Cu2Ag (space group No. 227) was studied in rMS-RPBEl, where its volume of the unit cell (Z = 8) equals 325.6 Å³.
Within r²SCAN+rVV10, Na3USn2Te6 (space group C2/m) is found to have a volume of the unit cell (24 atoms) of 763.9 Å³.
ZrSe4 (space group No. 11) was studied in r²SCAN+rVV10, where its volume of the unit cell equals 263.2 Å³, its number of formula units Z equals 2 and its volume per atom equals 26.32 Å³.
Within LDA, HfZr2Ti3NiAl2 (space group No. 38) is found to have a volume of the unit cell of 309.0 Å³, a number of atoms in the cell of 18 and a volume per atom of 17.17 Å³.
MgV3N (space group No. 221) was studied in MS0, where its volume of the unit cell (5 atoms) equals 64.74 Å³.
RaO (space group No. 186) was studied in GGA-PBEsol, where its volume of the unit cell (4 atoms) equals 110.3 Å³.
Within r²SCAN+rVV10, IrAuCu2 (space group No. 160) is found to have a volume of the unit cell (hexagonal axes, Z = 3) of 164.6 Å³ and a volume per atom of 13.72 Å³.
Within GGA-PBE, AuCuO (space group No. 67) is found to have a volume of the unit cell (12 atoms) of 188.0 Å³ and a volume per atom of 15.67 Å³.
BaPbHfNbO6 (space group F-43m) was studied in MACE-MPA-0 (machine-learned potential), where its volume of the unit cell equals 579.6 Å³, its number of formula units Z equals 4 and its volume per atom equals 14.49 Å³.
Within MACE-MPA-0 (machine-learned potential), PdPtNi2Si2 (space group No. 11) is found to have a volume of the unit cell (12 atoms) of 154.1 Å³.
K2SnH6 (space group No. 164) was studied in r²SCANh, where its volume of the unit cell equals 127.9 Å³ and its number of formula units Z equals 1.
Li4Cl3Br (space group No. 221) was studied in MACE-MPA-0+D3(BJ) (machine-learned potential), where its volume of the unit cell equals 138.1 Å³ and its number of formula units Z equals 1.